LaPd2Ga3 (P6/mmm) / r2SCAN / plasma frequency 5.7 eV / root-mean-square Fermi velocity 0.78 ×10⁶ m/s / Allen–Dynes logarithmically averaged phonon energy 12 meV / coupling-weighted RMS phonon energy 13 meV / λ⟨ω²⟩ 91 meV² / phonon energy at which the cumulative electron-phonon coupling λ(ω) reaches half its total 11 meV
MnNi4Zn3 (R-3m) / r2SCAN / average interband ε2 from 800 to 2500 nm 20.9 / spectrally averaged (700–1350 nm) volume-normalised absorption of a small nanosphere in water 6.5 μm² per μm³ / spectrally averaged (400–700 nm) volume-normalised absorption of a small nanosphere in water 20.3 μm² per μm³
baddeleyite-structured ZrO2 (111) covered by Nb (110) / r2SCAN+rVV10 (remark: this method failed a lab check: a work of adhesion's change between two substrates) / work of separation 2.17 J m-2 / interfacial work of adhesion (bounded above by 2γ of the metal) 2.17 J m-2 / Young contact angle θY 97 °
Rh2PtCuAl4 (R-3m) / OFR2 / density of electronic states g(E) within roughly 0.2 eV on either side of the Fermi level 0.268 states/eV per atom
HgSnSe (P3m1), p-type carriers / r2SCAN + SOC (remark: The undoped crystal's own electrons and holes change the coefficient by 10 μV/K or more up to 10²⁰ per cm³ at 300 K, up to 10²¹ at 600 K and up to 10²¹ at 900 K, and the second set's often at heavier doping and lower temperature too. Those values, of which some even have their sign reversed, hang on the overlap, and on giving electrons and holes the same relaxation time. r2SCAN can close a real gap. HSE06 gives these bands no gap) / maximum power factor per unit relaxation time (PF/τ) at 300 K 4.6 ×10¹⁰ W/(m K² s) / maximum power factor per unit relaxation time (PF/τ) at 600 K 13 ×10¹⁰ W/(m K² s) / maximum power factor per unit relaxation time (PF/τ) at 900 K 17 ×10¹⁰ W/(m K² s)
MgIn2SnO6 (R3), 300 K / r2SCAN / cubic anharmonicity of the forces at classical thermal amplitudes as a percentage of the harmonic term 16 / four-phonon percentage of the total scattering rate of heat-carrying phonons 4 / percentage of κ_lat carried by phonon coherences 2
BaTb2O4 (C2/m) / r2SCAN / modulus of rigidity (G) 57 GPa / elastic modulus (E) 147 GPa
RbClO2 (Cmcm) / r2SCAN shifted to the HSE06 gap / refractive index n along [100] at λ = 589 nm 1.79 / refractive index at 589 nm for light polarized along b 1.59 / index of refraction along c at a wavelength of 589 nm 1.50